[r2SCAN+rVV10] LaAsS [Pnma, #62]: unit cell volume (Z = 8) = 574.8 Å³
[PBE+D3(BJ)] GaAlAsSb [P3m1, #156]: volume of the conventional unit cell = 105.9 Å³, number of formula units Z = 1
[SevenNet-0 (machine-learned potential)] thortveitite (Sc2Si2O7): conventional cell volume = 260.3 Å³, number of formula units Z = 2
[PET-MAD-S 1.6 (machine-learned potential)] Pb2CGe [Cm, #8]: unit cell volume (16 atoms) = 397.1 Å³
[r2SCAN+D3(BJ)] Sn2S2TeSe [Pmc2_1, #26]: unit cell volume (12 atoms) = 318.1 Å³
[DFT-r2SCAN] rock-salt TiN [Fm-3m]: cell volume V = 76.18 Å³, number of atoms in the cell = 8
[r2SCAN0] RbY(TeO3)2 [Pnma]: cell volume = 718.8 Å³, number of atoms in the cell = 40
[DFT-PBE] LaAlP2 [P3m1, #156]: unit cell volume (Z = 1) = 112.5 Å³, volume per atom = 28.12 Å³
[DFT-PBEsol] LiRuO3 [R3c]: unit cell volume (hexagonal axes, 30 atoms) = 283.4 Å³
[DFT-r2SCAN] YNi2 [P6/mmm, #191]: unit-cell volume (3 atoms) = 51.21 Å³
[DFT-PBEsol] Zr5AlSn2 [I4/mcm, #140]: volume of the unit cell (32 atoms) = 676.8 Å³, volume per atom = 21.15 Å³
[PET-OMat-S (machine-learned potential)] Si5C4Ge [P1, #1]: unit cell volume = 125.1 Å³, number of formula units Z = 1, volume per atom = 12.51 Å³
[DFT-r2SCAN] NaLi5Sn2 [R3m, #160]: unit cell volume (hexagonal axes) = 478.8 Å³, number of formula units Z = 3
[DFT-PBEsol] trirutile-type NiTa2O6: volume of the unit cell = 201.5 Å³, number of atoms in the cell = 18
[r2SCAN+rVV10] FeNi6 [R-3, #148]: unit-cell volume (hexagonal axes, Z = 3) = 222.4 Å³, volume per atom = 10.59 Å³
[DFT-r2SCAN] Sc6O5N [C2/m, #12]: unit cell volume (24 atoms) = 265.2 Å³